Calculated properties

| Compound | Symmetry | System | Method | Remark | Result | measured |
|---|---|---|---|---|---|---|
| Cu2ZrTe3 | C2/m, no. 12 | antimony substitutional on tellurium (Sb_Te), 4i site, fractional coordinates 0.25, 0, 0.22, growth regime where this defect forms most readily | r2SCAN+rVV10 with HSE06 band edges | - | formation energy with Fermi level in mid gap 0.52 eV | - |
| W2Si3O12 | P321 | - | DFT-r2SCAN | - | net moment 0.00 μB per atom | - |
| Rb2CdCl2F2 | I4/mmm, no. 139 | for T = 300 K | r2SCAN+rVV10 | - | frequency below which heat is carried in 100 nm grains (50%) 52 cm-1; frequency below which heat is carried in 100 nm grains (90%) 123 cm-1 | - |
| LiTl2CrF6 | Fm-3m, no. 225 | - | DFT-HSE06 | - | calculated band gap 4.48 eV | - |
| HoSF | P4/nmm | at 300 K | DFT-r2SCAN | - | median free path (heat carriers) 23 nm; median speed (heat carriers) 2.7 km/s; median lifetime (heat carriers) 7.2 ps | - |
| MnFe14Ga | Cmmm, no. 65 | - | DFT-r2SCAN | - | log moment slope with log volume 0.71; hydrostatic bulk modulus 152 GPa | - |
| fcc Au(110)/emplectite BiCuS2(001) | - | - | r2SCAN+rVV10 | - | shortest distance across 2.40 Å; interface dipole 0.317 eV | - |
| Sc3CuS | Cmcm | - | DFT-r2SCAN | - | shear modulus 43.8 GPa; Young's modulus 112 GPa; Poisson ratio 0.28; density 3.94 g/cm³; hydrostatic bulk modulus 86.1 GPa; universal anisotropy index 0.53 | - |
| P63/mmc Tb(0001) on Immm Sr2PdO3(001) | - | - | r2SCAN+rVV10 | this method failed a lab check: work of separation | work of separation 2.70 J/m² | - |
| NiSe2 | P-3m1, no. 164 | - | r2SCAN+rVV10 | metallic, and in good metals electrons carry most of the heat | bulk over shear modulus 2.13; longitudinal sound speed 3.88 km/s; transverse sound speed 2.09 km/s; mean sound speed 2.33 km/s; Debye temperature 264 K; minimum lattice thermal conductivity 0.65 W/(m K) | NiSe2 (Pa-3): Debye temperature = 297 K (calorimetric) |
| Ca2Hf7O16 | R-3 | O vacancy, site 6c at 0 0 0.43 | DFT-HSE06 | - | transition level above valence band (+2/0) 4.18 eV; transition level below conduction band (+2/0) 1.80 eV | - |
| FeCuGa2 | P4/mmm, no. 123 | under uniaxial strain of +2.4% in the [001] direction | SevenNet-0 (machine-learned potential) | - | volume 13.0 Å³ per atom | - |
| MnGa2O4 | Fd-3m, no. 227 | - | r2SCAN+U | - | largest atomic moment 4.05 μB; magnetisation 0.00 T; lead of parallel spins over the best other order -24 meV per magnetic atom | ordered moment = 3.6 μB (cubic, for Mn, 4.2 K) |
| K4Pr3NpS8 | R-3m | - | r2SCAN+rVV10 | 4f levels left out | energy above hull 0.0 meV/atom; density 4.02 g/cm³; net moment without 4f moments 4 μB per formula unit; formation energy with spin-orbit coupling -2.065 eV/atom | - |
| Ca2BeAsP | Cmc21 | - | DFT-HSE06 | - | calculated least direct gap 1.31 eV | - |
| Cd2(HF2)(PF6)F2 | P-1 | - | DFT-r2SCAN | - | energy above hull 22 meV/atom; cohesive energy 3.67 eV/atom; density 4.79 g/cm³ | - |
| Sr2CrWO6 | C2/m | - | DFT-HSE06 | - | density 7.01 g/cm³; energy above competing phases 41 meV/atom | - |
| MgLa2Zn3Al4 | P-4m2, no. 115 | neutral interstitial zinc (Zn_i), relative to the pure elements, supercell of 30 atoms | DFT-PBEsol | - | defect formation energy 1.44 eV | - |
| monoclinic Nb2O5(100)/Ruddlesden-Popper Ca3Ti2O7(110) | - | - | r2SCAN+rVV10 | - | work of separation 1.56 J/m²; shortest distance across 1.96 Å; interface dipole 1.79 eV | - |
| Nb6RhGa | Pm-3, no. 200 | - | DFT-r2SCAN | - | electrons per atom (filled shells, Ga 4p) 2.3; band centre from the Fermi level (filled shells, Ga 4p) -3.02 eV | - |
| LiSCN | Pnma, no. 62 | - | r2SCAN+rVV10 | - | isochoric specific heat at 298 K 1.14 J/(g K) | - |
| Ca5InSi2 | I4/mcm, no. 140 | - | DFT-r2SCAN | - | net moment 0.00 μB per atom | - |
| BaTi8Sn7O24 | R3 | - | DFT-r2SCAN | - | share of the equilibrium shape on its main form of face 74 %; elongation of the equilibrium shape 1; formation energy of a 5 nm particle -2.587 eV per atom | - |
| L12 ZrPt3 | Pm-3m, no. 221 | (111)-oriented surface, 6.9 Å slab | vdW-DF-cx | - | density of states within about 0.2 eV of the Fermi level 0.654 states/eV per atom | - |